LaSc5Zn6 (P4/mmm, no. 123)
functional: r2SCAN
total magnetic moment per formula unit: 0.00 μB

Sr8Rh2Pd (P-1)
functional: r2SCAN
magnetic moment: 0.80 μB/formula unit

Ba2PdSb (Fm-3m, no. 225)
functional: r2SCAN
magnetic moment per formula unit: 0.00 μB

W3O8 (Pbam, no. 55)
functional: r2SCAN+U+rVV10
magnetic moment: 0.00 μB per formula unit

Co3Ni3GeP2 (P-62m, no. 189)
functional: LDA
total magnetic moment per formula unit: 0.00 μB

CeCuOS (P4/nmm, no. 129)
functional: LDA
total magnetic moment: 0.94 μB per formula unit

aluminium nitride
functional: r2SCAN
total spin moment: 0.00 μB/formula unit

SrCaCoMoO6 (I-4, no. 82)
functional: LDA
remark: another spin order may be lower
total spin moment: 3.00 μB/formula unit

TaVPt2Se8 (P-1, no. 2)
functional: rVV10
remark: another spin order may be lower
total spin moment: 1.82 μB per formula unit

LaNi2Si (R-3m, no. 166)
functional: r2SCAN
magnetic moment per formula unit: 0.00 μB

Bi2(SO4)2(S2O3) (Cc, no. 9)
functional: r2SCAN
magnetic moment: 0.00 μB per formula unit

WMoVSe6 (Cm, no. 8)
functional: r2SCAN+D3(BJ)
remark: another spin order may be lower
magnetic moment per formula unit: 0.95 μB